Ca3GeTe4 (space group Pmn21) by r²SCAN+rVV10 -> energy above hull 38 meV/atom, cohesive energy 4.01 eV/atom, density 4.66 g/cm³, formation energy with spin-orbit coupling -1.415 eV/atom
Pt4B (space group P-3m1) by r2SCAN meta-GGA -> volume 14 Å³/atom
cubic antiperovskite Cu3PdN by r2SCAN meta-GGA -> sunlight absorbed by an opaque piece 56 %, daylight through a 10 nm film 22 %, mean interband ε2 from 800 to 2500 nm 8.2
NpBa3F10 (space group #63) by r²SCAN+U -> energy above hull 0.0 meV/atom, density 5.93 g/cm³